We ran r²SCAN on NaAgF4 (space group C2/m) and found that its unit cell volume is 174.4 Å³ and its number of formula units Z is 2. When cubic cadmium telluride is calculated with PBEsol+D3, the unit cell volume is 269.5 Å³ and the number of atoms in the cell is 8. We ran vdW-DF3-opt2 on Pd2Pt3Te (space group C2/m) and found that its unit cell volume is 197.8 Å³, its number of formula units Z is 2 and its volume per atom is 16.48 Å³. We ran r²SCAN on Hf3ZrBN3 (space group Pm-3m) and found that its unit cell volume (Z = 1) is 97.84 Å³.